DFT results

DFT-r2SCAN run on triclinic CaIn₁₅O₄₈SiY₁₅ (No. 1) finished: total magnetic moment per atom = 0.00 μB/atom
DFT-r2SCAN run on VPd6Al (P4/mmm) finished: total magnetic moment per atom = 0.00 μB/atom
DFT-r2SCAN run on cubic CuIrPt₆Si₄ (No. 215) finished: total magnetic moment per atom = 0.00 μB/atom
r2SCAN+U run on cubic MnN₂O₆ (No. 205) finished: total magnetic moment per atom = 0.00 μB/atom
r2SCAN+rVV10 run on orthorhombic AsP₂Ru₃Ti₃ (No. 62) finished: total magnetic moment per atom = 0.00 μB/atom
r2SCAN+rVV10 run on monoclinic AmSe₃Tl₃ (No. 11) finished: total magnetic moment per atom = 0.86 μB/atom
DFT-r2SCAN run on tetragonal O₁₁Ta₁₂ (No. 139) finished: total magnetic moment per atom = 0.00 μB/atom
r2SCAN+rVV10 run on 2H-TaSe2 (P63/mmc) finished: total magnetic moment per atom = 0.00 μB/atom
DFT-r2SCAN run on monoclinic CuFeSe₄ (No. 14) finished: total magnetic moment per atom = 0.00 μB/atom
r2SCAN+rVV10 run on monoclinic BiLaPdS₅ (No. 14) finished: total magnetic moment per atom = 0.00 μB/atom
DFT-PBEsol run on orthorhombic Mg₅Ti₃ (No. 47) finished: total magnetic moment per atom = 0.25 μB/atom
DFT-r2SCAN run on Ba20RhRu11O48 (Pm) finished: total magnetic moment per atom = 0.04 μB/atom
DFT-r2SCAN run on monoclinic Cr₂Te₄V (No. 12) finished: total magnetic moment per atom = 1.29 μB/atom
DFT-r2SCAN run on orthorhombic CuO₇PbTe₂ (No. 57) finished: total magnetic moment per atom = 0.00 μB/atom
DFT-r2SCAN run on cubic Mo₂₄ScW₇ (No. 225) finished: total magnetic moment per atom = 0.00 μB/atom
DFT-r2SCAN run on rhombohedral CoPd₂Pt₄ (No. 160) finished: total magnetic moment per atom = 0.49 μB/atom
DFT-HSE06 run on Ru6Cu2IrCo6 (Cm), +0.8% uniaxial strain along [001] (remark: not the ground state) finished: total magnetic moment per atom = 1.43 μB/atom
r2SCAN+rVV10 run on orthorhombic InSbSn₃ (No. 74) finished: total magnetic moment per atom = 0.00 μB/atom
DFT-r2SCAN run on Mn3SnN (Cmcm) (remark: doubtful: it relaxed to a cell whose proportions differ from the given one's by over 8%) finished: total magnetic moment per atom = 2.10 μB/atom [lab value: Mn3SnN (perovskite, Pm-3m): saturation moment per atom = 0.396 μB (ferromagnetic, per Mn atom)]
DFT-r2SCAN run on rhombohedral Cs₂O₁₂TaTe₃ (No. 166) finished: total magnetic moment per atom = 0.00 μB/atom
DFT-HSE06 run on monoclinic Gd₂Mn₂O₇ (No. 12), uniaxially strained by -2.4% along [100] finished: total magnetic moment per atom = 1.82 μB/atom
DFT-r2SCAN run on orthorhombic AsNiSc (No. 62) finished: total magnetic moment per atom = 0.00 μB/atom
DFT-r2SCAN run on monoclinic Co₂In₃ (No. 12) finished: total magnetic moment per atom = 0.00 μB/atom
DFT-r2SCAN run on monoclinic ordered Sr₀.₂₅Ca₀.₇₅TiO₃ (No. 6) finished: total magnetic moment per atom = 0.00 μB/atom
DFT-r2SCAN run on Y4Si3 (I-43d) finished: total magnetic moment per atom = 0.00 μB/atom
DFT-r2SCAN run on rhombohedral Fe₄Ga₃GeRu₈ (No. 166) finished: total magnetic moment per atom = 0.00 μB/atom
DFT-r2SCAN run on cubic Ag₄BaCu₃F₁₂ (No. 204) finished: total magnetic moment per atom = 0.15 μB/atom
r2SCAN+rVV10 run on cubic AlNb₄Se₄Te₄ (No. 216) finished: total magnetic moment per atom = 0.08 μB/atom
r2SCAN+U run on rhombohedral FeNaO₃ (No. 148) finished: total magnetic moment per atom = 0.00 μB/atom
DFT-r2SCAN run on orthorhombic CuFe₂Rh (No. 65) finished: total magnetic moment per atom = 1.72 μB/atom
DFT-r2SCAN run on orthorhombic TcW₃ (No. 65) finished: total magnetic moment per atom = 0.00 μB/atom
DFT-PBEsol run on tetragonal Fe₂MgPd₉ (No. 139) finished: total magnetic moment per atom = 0.69 μB/atom